DFT results

## cubic barium titanium oxide
DFT-PBEsol results
unit cell volume (Z = 1): 63.14 Å³

## tetragonal Y5Ag [P4/mmm]
r2SCAN+D3(BJ)+SOC results
unit cell volume: 178.1 Å³
number of formula units Z: 1

## orthorhombic sodium triborate (NaB3O5) [Fdd2]
DFT-PBE results
unit cell volume (72 atoms): 1007 Å³
volume per atom: 13.98 Å³

## MgScO(BO3) [Pnma]
r2SCAN+rVV10 results
unit cell volume (28 atoms): 282.8 Å³
volume per atom: 10.10 Å³

## monoclinic CuAgGe4P6 [Cm]
HSEsol results
unit cell volume (Z = 2): 469.2 Å³

## orthorhombic Sc2TaNbO8 [Immm]
DFT-PBEsol results
unit cell volume (24 atoms): 283.3 Å³

## cubic BeV2O4 [Fd-3m]
DFT-PBE results
unit cell volume (56 atoms): 499.0 Å³

## monoclinic silicon dioxide (SiO2) [C2]
r2SCAN+rVV10 results
unit cell volume: 1425 Å³
number of formula units Z: 28

## rhombohedral GaBN2 [R3m]
DFT (LDA) results
unit cell volume (hexagonal axes, Z = 3): 101.3 Å³

## A7 elemental antimony
DFT-PBEsol results
unit cell volume (hexagonal axes): 178.8 Å³
number of atoms in the cell: 6

## monoclinic Au2AgZn [C2/m]
BEEF-vdW results
unit cell volume: 142.3 Å³
number of atoms in the cell: 8

## monoclinic SrCaAg4 [C2]
PET-OMAD-S (machine-learned potential) results
unit cell volume (12 atoms): 280.9 Å³
volume per atom: 23.40 Å³

## cubic Sr2TiSnO6 [Fm-3m]
MACE-MPA-0+D3(BJ) (machine-learned potential) results
unit cell volume (40 atoms): 509.7 Å³
volume per atom: 12.74 Å³

## monoclinic SrMo2O4(PO4)2 [P2_1/c]
DFT-r2SCAN results
unit cell volume: 922.8 Å³
number of formula units Z: 4

## orthorhombic OsPd5 [Cmmm]
DFT-HSE06 results
unit cell volume (12 atoms): 175.3 Å³

## monoclinic copper(II) tungstate (CuWO4) [P2_1/c]
MACE-MPA-0 (machine-learned potential) results
remark: not the ground state
unit cell volume: 137.8 Å³
number of formula units Z: 2
volume per atom: 11.49 Å³

## tetragonal CaNi4Sb2 [I4/mcm]
DFT-r2SCAN results
unit cell volume: 453.0 Å³
number of formula units Z: 4
volume per atom: 16.18 Å³

## monoclinic MgCdZn3SSe4 [Cm]
MACE-MPA-0 (machine-learned potential) results
unit cell volume: 496.8 Å³
number of atoms in the cell: 20

## orthorhombic CaRu2SiC [Cmcm]
DFT-r2SCAN results
unit cell volume (20 atoms): 302.0 Å³
volume per atom: 15.10 Å³

## Ba2CoTeO6 [C2/m]
r2SCAN+U results
unit cell volume (Z = 6): 837.6 Å³

## tetragonal zirconium(IV) selenide (ZrSe2) [P4_2/nmc]
DFT-r2SCAN results
unit cell volume: 144.9 Å³
number of formula units Z: 2

## orthorhombic Ga3PAsSb [Imm2]
DFT-r2SCAN results
unit cell volume (12 atoms): 285.3 Å³

## monoclinic ScYN2 [C2/m]
DFT (LDA) results
unit cell volume: 200.0 Å³
number of atoms in the cell: 16

## hexagonal Hf6WSb2 [P-62m]
DFT-r2SCAN results
unit cell volume: 193.0 Å³
number of formula units Z: 1

## tetragonal BaYBi [I4/mmm]
r2SCAN+rVV10 results
unit cell volume (12 atoms): 447.7 Å³

## trigonal GST147
rev-vdW-DF2 results
unit cell volume (12 atoms): 379.5 Å³
volume per atom: 31.63 Å³

## hexagonal scandium trifluoride (ScF3) [P6/mmm]
DFT-r2SCAN results
unit cell volume: 214.2 Å³
number of formula units Z: 3

## monoclinic La3AlO6 [Cm]
DFT-r2SCAN results
unit cell volume (Z = 2): 290.7 Å³

## rhombohedral LiFeF6 [R-3]
DFT-PBE results
unit cell volume (hexagonal axes): 307.4 Å³
number of atoms in the cell: 24

## orthorhombic NaMgPO3 [Cmcm]
DFT-r2SCAN results
unit cell volume (Z = 4): 306.0 Å³

## rosiaite (lead metaantimonate)
MACE-MPA-0 (machine-learned potential) results
unit cell volume: 137.6 Å³
number of formula units Z: 1

## CuY3N [Pm-3m]
DFT-r2SCAN results
unit cell volume: 106.2 Å³
number of atoms in the cell: 5